First-principles data

Within PET-MAD-S 1.6+D3(BJ) (machine-learned potential), ordered InTe$_{0.25}$Se$_{0.5}$S$_{0.25}$ (space group Cm, monoclinic) (remark: without LO-TO splitting) is found to have a highest phonon wavenumber at q = 0 (without LO–TO splitting) of 271 cm⁻¹.